Simulation summary

compound & space group & functional & result \\
\hline
orthorhombic Sr4In3Sn & Pmm2, #25 & r2SCAN & states at Fermi level with spin-orbit coupling 0.33 per eV per atom \\
orthorhombic PaSc2Fe2 & Immm, #71 & r2SCAN & states at Fermi level with spin-orbit coupling 0.56 per eV per atom \\
monoclinic La6SbTe5 & C2/m, #12 & r2SCAN+rVV10 & states at Fermi level with spin-orbit coupling 0.61 per eV per atom \\
tetragonal MnAu5 & P4/mmm, #123 & r2SCAN & states at Fermi level with spin-orbit coupling 0.32 per eV per atom \\
tetragonal Fe2NiPt & I-4m2, #119 & r2SCAN & states at Fermi level with spin-orbit coupling 0.73 per eV per atom; cohesive energy with spin-orbit coupling 4.92 eV/atom \\
CaCu4Au8 & I4/mmm & r2SCAN & states at Fermi level with spin-orbit coupling 0.26 per eV per atom \\
tetragonal Ca5PtGa2 & I4/mcm, #140 & r2SCAN & states at Fermi level with spin-orbit coupling 0.69 per eV per atom \\
monoclinic La2W3Si4 & P21/c, #14 & r2SCAN & states at Fermi level with spin-orbit coupling 0.36 per eV per atom; cohesive energy with spin-orbit coupling 5.78 eV/atom \\
TiPd5Pt6 & Immm & r2SCAN & states at Fermi level with spin-orbit coupling 1.18 per eV per atom \\
tetragonal Sc2MnIr5B2 & P4/mbm, #127 & r2SCAN & states at Fermi level with spin-orbit coupling 0.29 per eV per atom; cohesive energy with spin-orbit coupling 6.40 eV/atom \\
orthorhombic NiPd14Pt & Amm2, #38 & r2SCAN & states at Fermi level with spin-orbit coupling 1.24 per eV per atom \\
ScGaSn2 & P4/mmm & r2SCAN & states at Fermi level with spin-orbit coupling 0.43 per eV per atom \\
monoclinic YCo2Sn2 & P21/m, #11 & r2SCAN & states at Fermi level with spin-orbit coupling 0.50 per eV per atom \\
monoclinic Ba2Au3Sn5 & C2/c, #15 & r2SCAN & states at Fermi level with spin-orbit coupling 0.27 per eV per atom \\
tetragonal WPt2Ag & P4/mmm, #123 & r2SCAN & states at Fermi level with spin-orbit coupling 0.43 per eV per atom \\
tetragonal NbRh4Pt4 & I4/mmm, #139 & r2SCAN & states at Fermi level with spin-orbit coupling 0.84 per eV per atom; cohesive energy with spin-orbit coupling 5.69 eV/atom \\
CeThSn6 & P4/mmm & r2SCAN & states at Fermi level with spin-orbit coupling 0.73 per eV per atom \\
tetragonal YPt2ZnAl & I-4m2, #119 & r2SCAN & states at Fermi level with spin-orbit coupling 0.43 per eV per atom; cohesive energy with spin-orbit coupling 4.91 eV/atom \\
TiPd12Au3 & P4/mmm & r2SCAN & states at Fermi level with spin-orbit coupling 1.03 per eV per atom \\
tetragonal ZrPtAu & I4mm, #107 & r2SCAN & states at Fermi level with spin-orbit coupling 0.36 per eV per atom \\
Tl2GaCrO6 & C2/m & r2SCAN & states at Fermi level with spin-orbit coupling 0.02 per eV per atom \\
cubic Cr2SnTe4 & Fd-3m, #227 & r2SCAN+rVV10 & states at Fermi level with spin-orbit coupling 0.58 per eV per atom \\
orthorhombic Ba3Pt2Sb3 & Cmcm, #63 & r2SCAN+rVV10 & states at Fermi level with spin-orbit coupling 0.25 per eV per atom \\
orthorhombic ZrCuZnSn & Pmmm, #47 & r2SCAN & states at Fermi level with spin-orbit coupling 0.33 per eV per atom \\